First-principles data

Q: What does r2SCAN give for rhombohedral GaAlB₃N₅ (R3m) (under an applied pressure of 10 GPa)?
A: The lowest ω_opt(Γ) (< 0 if imaginary) is 127.7 cm⁻¹, the κ_l,avg (300 K) is 67.58 W/mK, the lattice thermal conductivity perpendicular to the c axis at 300 K is 88.52 W/mK and the mean κ_lat of the monoisotopic crystal at T = 300 K is 72.23 W/mK.